With PET-OMat-S (machine-learned potential), we obtain for monoclinic Hf3Zr2C5 [C2/m] a cell volume of 254.8 Å³ and a number of atoms in the cell of 20.
Calculations on Zr2Pt [Fd-3m] with r2SCAN yield a unit-cell volume of 1998 Å³ and a number of formula units Z of 32.
Calculations on hexagonal MgLaSn [P63/mmc] with SevenNet-0 (machine-learned potential) yield a volume of the unit cell of 171.9 Å³ and a number of atoms in the cell of 6.
With WC, we obtain for tetragonal ZrWTe8 [P422] a cell volume V (Z = 1) of 295.8 Å³.
Calculations on tetragonal CaLa4Mg5 [P4/mmm] with r2SCAN yield a volume of the conventional unit cell of 315.7 Å³, a number of atoms in the cell of 10 and a volume per atom of 31.57 Å³.
With PET-OMat-S (machine-learned potential), we obtain for rhombohedral Ge3Si3C2 [R3m] a cell volume V (hexagonal axes) of 388.0 Å³, a number of atoms in the cell of 24 and a volume per atom of 16.17 Å³.
With PET-MAD-S 1.6 (machine-learned potential), we obtain for CaHgF2I2 [R-3m] a unit cell volume (hexagonal axes, Z = 3) of 459.0 Å³.
Calculations on NiSi2 [Fm-3m] with r2SCAN yield a unit cell volume of 156.0 Å³ and a number of atoms in the cell of 12.
With r²SCAN+rVV10, we obtain for monoclinic Sr3Pb2SnSe6 [C2/m] a cell volume V (Z = 2) of 710.4 Å³.
With PET-OMat-S (machine-learned potential), we obtain for orthorhombic bismuth vanadate [Cmmm] a cell volume of 160.0 Å³, a number of atoms in the cell of 12 and a volume per atom of 13.33 Å³.
With PET-OMat-S (machine-learned potential), we obtain for monoclinic HfSi2O6 [C2] a conventional cell volume (Z = 2) of 292.1 Å³.
Calculations on trigonal InSCl [P3m1] with optPBE-vdW yield a cell volume (3 atoms) of 87.34 Å³.
Calculations on orthorhombic AuAsSn2O6 [Pmm2] with MACE-MPA-0 (machine-learned potential) yield a unit-cell volume of 137.1 Å³ and a number of atoms in the cell of 10.
Calculations on orthorhombic Ag4Au2Cu [Immm] with HSE06 yield a unit cell volume (14 atoms) of 236.8 Å³ and a volume per atom of 16.91 Å³.
With r2SCAN, we obtain for orthorhombic MnFe2SiGe [Pmm2] a cell volume V (20 atoms) of 266.4 Å³.
Calculations on hexagonal TlCuI3 [P63/mmc] with PBE yield a unit cell volume (10 atoms) of 355.8 Å³.
Calculations on hexagonal RbVCl3 [P63/mmc] with PBE0 (remark: not the ground state) yield a unit cell volume (10 atoms) of 274.5 Å³.
Calculations on rhombohedral NaTlO2 [R3m] with PBEsol yield a cell volume V (hexagonal axes, 12 atoms) of 166.5 Å³.
Calculations on rhombohedral ScIn2S4 [R-3m] with r²SCAN+rVV10 yield a unit-cell volume (hexagonal axes, Z = 3) of 504.6 Å³ and a volume per atom of 24.03 Å³.
With PBEsol, we obtain for HZO [Pc] a conventional cell volume of 138.2 Å³ and a number of atoms in the cell of 12.
With HSE06, we obtain for orthorhombic Mg2Pb3S3Se2 [Imm2] a cell volume of 485.9 Å³ and a number of formula units Z of 2.
With PBE+D3(BJ), we obtain for rhombohedral alumina [R-3] a volume of the conventional unit cell (hexagonal axes, 30 atoms) of 270.6 Å³.
Calculations on monoclinic phosphoric acid [P21/c] with rVV10 yield a unit cell volume (Z = 4) of 314.2 Å³.
Calculations on cubic Mn16TeS15 [I-43m] with HSE06 yield a conventional cell volume of 1450 Å³, a number of formula units Z of 2 and a volume per atom of 22.66 Å³.
With PET-OMat-S (machine-learned potential), we obtain for monoclinic Mo2WRu3Ni6 [C2/m] a cell volume V of 305.2 Å³ and a number of atoms in the cell of 24.
Calculations on VCrPt4 [Pmmm] with HISS (remark: doubtful) yield a unit cell volume (Z = 1) of 90.67 Å³ and a volume per atom of 15.11 Å³.
With PBE, we obtain for tetragonal cesium octafluororhenate(VII) [P422] a cell volume of 186.1 Å³ and a number of formula units Z of 1.
Calculations on cubic zirconium nitride with vdW-DF2 yield a unit cell volume (8 atoms) of 103.6 Å³ and a volume per atom of 12.94 Å³.
Calculations on trigonal zirconium ditelluride [P-3m1] with PBE+D3(BJ) yield a conventional cell volume (Z = 1) of 85.12 Å³.
With SevenNet-0 (machine-learned potential), we obtain for SnSiO4 [Cc] a unit cell volume (24 atoms) of 529.1 Å³.
With r2SCAN, we obtain for cubic Ca3ZnO [Pm-3m] a unit cell volume of 110.2 Å³ and a number of atoms in the cell of 5.
With r2SCAN, we obtain for rhombohedral Na2TaNbO6 [R3] a cell volume (hexagonal axes, 30 atoms) of 356.4 Å³ and a volume per atom of 11.88 Å³.